First-principles data

Al2In2P3Sb in Pmm2
functional: DFT-r2SCAN
volume of the unit cell (8 atoms): 200.0 Å³
volume per atom: 25.00 Å³

Na2LiBi3S6 in C2/m
functional: DFT-PBE
volume of the unit cell (Z = 2): 566.7 Å³

rutile ZnF2 in P42/mnm
functional: DFT-r2SCAN
volume of the unit cell (6 atoms): 69.18 Å³
volume per atom: 11.53 Å³

HfZrCo4 in F-43m
functional: DFT-r2SCAN
volume of the unit cell: 317.2 Å³
number of formula units Z: 4

CdCr2S4 thiospinel
functional: BEEF-vdW
volume of the unit cell: 1119 Å³
number of atoms in the cell: 56
volume per atom: 19.98 Å³

Cu2ZnSiTe2S2 in C2
functional: r²SCAN+rVV10
volume of the unit cell (Z = 2): 348.3 Å³

rutile-type FeF2
functional: r²SCAN+U
volume of the unit cell: 73.50 Å³
number of formula units Z: 2

AlOI in Pmmn
functional: rev-vdW-DF2
volume of the unit cell: 115.9 Å³
number of atoms in the cell: 6

Ga5Al2SbAs6 in R3m
functional: MACE-MPA-0 (machine-learned potential)
volume of the unit cell (hexagonal axes, 42 atoms): 1022 Å³

AgNO3 in R3m
functional: MACE-MPA-0 (machine-learned potential)
remark: doubtful: it relaxed to a cell whose proportions differ from the given one's by over 8%
volume of the unit cell (hexagonal axes): 217.2 Å³
number of formula units Z: 3

CaMn2O4 in Pbcm
functional: r²SCAN+U
volume of the unit cell (Z = 4): 306.3 Å³
volume per atom: 10.94 Å³

L10 PdAu
functional: EAM (force field)
volume of the unit cell (Z = 1): 31.66 Å³

Mg4Cd4Zn7GeSe16 in C2
functional: DFT-r2SCAN
volume of the unit cell: 3264 Å³
number of atoms in the cell: 128
volume per atom: 25.50 Å³

Rb4AuCl3 in Cmmm
functional: r²SCAN+rVV10
volume of the unit cell: 581.1 Å³
number of atoms in the cell: 16

Ti4CN3 in C2/m
functional: GFN1-xTB (tight binding)
volume of the unit cell: 149.9 Å³
number of formula units Z: 2

Ba3Nb2Mo2O12 in R-3m
functional: DFT-PBEsol
volume of the unit cell (hexagonal axes, Z = 6): 1531 Å³
volume per atom: 13.43 Å³

β-MoO3 in P21/c
functional: DFT-PBEsol
volume of the unit cell (16 atoms): 214.5 Å³

Mg3PdGa in Pmmn
functional: BEEF-vdW
remark: doubtful: it relaxed to a cell whose proportions differ from the given one's by over 8%
volume of the unit cell: 194.6 Å³
number of atoms in the cell: 10

SrCO3 in Imm2
functional: DFT-r2SCAN
volume of the unit cell (10 atoms): 137.2 Å³

Tl2LiBiCl6 in P4/mmm
functional: PET-OMat-S (machine-learned potential)
volume of the unit cell (Z = 1): 310.9 Å³
volume per atom: 31.09 Å³

ordered In0.5Ga0.5Bi in P-4m2
functional: PET-MAD-S 1.6 (machine-learned potential)
volume of the unit cell: 140.9 Å³
number of atoms in the cell: 4

CePt3B in Pm-3m
functional: SevenNet-0 (machine-learned potential)
volume of the unit cell (Z = 1): 85.10 Å³

VNbO4 in P21/c
functional: DFT-PBEsol
volume of the unit cell (Z = 2): 129.5 Å³

FeSi-type PtAl
functional: r²SCAN+SOC
volume of the unit cell (Z = 4): 115.8 Å³

BiSbTe3 in R3m
functional: PBE+D3(BJ)
volume of the unit cell (hexagonal axes): 487.8 Å³
number of formula units Z: 3

CuTiPS5 in P-1
functional: HSE06+D3
volume of the unit cell: 627.5 Å³
number of atoms in the cell: 32

ZnIn2Ga2O7 in P63mc
functional: DFT-r2SCAN
volume of the unit cell (Z = 2): 278.2 Å³
volume per atom: 11.59 Å³

Rb2PbF6 in P-3m1
functional: r²SCAN+rVV10
volume of the unit cell (Z = 1): 151.7 Å³

ordered Hf0.75Ti0.25P in P3m1
functional: PET-OMAD-S (machine-learned potential)
volume of the unit cell (8 atoms): 135.3 Å³

cinnabar HgTe in P3121
functional: SevenNet-l3i5 (machine-learned potential)
volume of the unit cell (6 atoms): 199.2 Å³
volume per atom: 33.20 Å³

Nb3Ir in Pm-3n
functional: AM05
volume of the unit cell (8 atoms): 134.5 Å³

SnGe3 in Cmcm
functional: GFN1-xTB (tight binding)
volume of the unit cell: 418.3 Å³
number of formula units Z: 4
volume per atom: 26.15 Å³